{"formula": "Ba₆PS₂I₃", "sg": "C2/m, no. 12", "xc": "r²SCAN+rVV10", "energy above hull [meV/atom]": 0.0, "cohesive energy [eV/atom]": 4.23, "states at Fermi level [per eV per atom]": 0.42, "unenhanced Sommerfeld coefficient [mJ/(mol K²)]": 11.8, "density [g/cm³]": 4.80, "formation energy with spin-orbit coupling [eV/atom]": -1.942}
{"formula": "HfPd2Zn", "sg": "P4/mmm", "xc": "r²SCAN", "energy above hull [meV/atom]": 68, "cohesive energy [eV/atom]": 4.64, "states at Fermi level [per eV per atom]": 0.55, "unenhanced Sommerfeld coefficient [mJ/(mol K²)]": 5.20, "density [g/cm³]": 11.7, "formation energy with spin-orbit coupling [eV/atom]": -0.632}
{"formula": "amorphous W71Zr29", "xc": "r²SCAN", "remark": "a learned potential made the glass; some cells are partly ordered", "states at Fermi level [per eV per atom]": 0.80, "bare Sommerfeld coefficient [×10⁻⁴ k_B/K per atom]": 2.3}
{"formula": "ordered Zr₀.₅Ti₀.₅O₂", "sg": "P2/c, no. 13", "xc": "r²SCAN", "isochoric heat capacity (50 K) [J/(mol K)]": 4.5, "isochoric heat capacity (100 K) [J/(mol K)]": 18.0, "isochoric heat capacity (200 K) [J/(mol K)]": 41.7, "isochoric heat capacity (298 K) [J/(mol K)]": 54.9, "isochoric heat capacity (600 K) [J/(mol K)]": 68.7, "isochoric heat capacity (1000 K) [J/(mol K)]": 72.6, "lab value": "ZrTiO4 (Pbcn): heat capacity = 114 J/(mol K) (298 K)"}